DFT results

Rb2MnGeBr6 [No. 225]
functional: r2SCAN+U+rVV10
electrons per atom (filled shells, Ge 4p): 1.6
electrons per atom (filled shells, Br 4p): 5.6
band centre from the valence band top (filled shells, Br 4p): -2.33 eV

Hf2AsN [P63/mmc]
functional: DFT-r2SCAN
electrons per atom (filled shells, Hf 5d): 2.7
band centre from the Fermi level (filled shells, Hf 5d): -3.60 eV
electrons per atom (filled shells, As 4s): 1.5
band centre from the Fermi level (filled shells, As 4s): -11.86 eV
electrons per atom (filled shells, As 4p): 3.7
band centre from the Fermi level (filled shells, As 4p): -3.69 eV

CaCu5-type LaCu5 [P6/mmm]
functional: DFT-r2SCAN
electrons per atom (filled shells, La 5d): 2.5
band centre from the Fermi level (filled shells, La 5d): -2.81 eV
electrons per atom (filled shells, La 4f): 0.2
band centre from the Fermi level (filled shells, La 4f): -2.55 eV
electrons per atom (filled shells, Cu 3d): 9.7
band centre from the Fermi level (filled shells, Cu 3d): -3.22 eV

NiBi3Te [P21/m]
functional: r2SCAN+rVV10
electrons per atom (filled shells, Te 5s): 1.9
band centre from the Fermi level (filled shells, Te 5s): -11.00 eV
electrons per atom (filled shells, Te 5p): 4.3
band centre from the Fermi level (filled shells, Te 5p): -2.52 eV